Computed values

DFT-PBEsol predicts that tetragonal MgHgCd2Se4 in I-4 (superlattice, 1/1 stacking) has a harmonic mean of the directional hole effective masses of 0.173 m₀.

DFT-r2SCAN gives a (114) slab of orthorhombic Nb12MoSn3 in Pmmm a surface energy per unit area of 2.22 J/m2.

r2SCAN with HSE06 band edges predicts that an O interstitial (O_i) in zinc-blende ZnO (growth conditions giving the lowest defect formation energy) (remark: further charges may be stable) has an energy of defect formation with the Fermi level at the gap centre of 3.25 eV.

r2SCAN+U predicts that tetragonal CrGeVO6 in P42nm (remark: without LO-TO splitting) has an ω_max(Γ) of 822 cm⁻¹.

DFT-r2SCAN predicts that KPrF4 in Pnma has an average on-site IFC (K) of 53 N/m, an average on-site IFC (Pr) of 258 N/m and an average on-site IFC (F) of 86 N/m.

DFT-r2SCAN predicts that tetragonal MgZr4Rh5 in P4/mmm has an average volume of magnesium atoms by Bader partitioning of 5.7 Å3, an average volume of zirconium atoms by Bader partitioning of 13.3 Å3 and an average volume of rhodium atoms by Bader partitioning of 22.6 Å3.

DFT-r2SCAN gives Y2ScZn2 in Immm an Im ε_inter at ħω = 0.5 eV of 57, an Im ε_inter at ħω = 0.75 eV of 39, an Im ε_inter at ħω = 1 eV of 28, an Im ε_inter at ħω = 1.25 eV of 23, an Im ε_inter at ħω = 1.5 eV of 16 and an Im ε_inter at ħω = 2 eV of 12.

DFT-r2SCAN predicts that KNaSmNbO5 in P4/nmm has an elastic shear modulus of 42 GPa and an E-modulus of 108 GPa.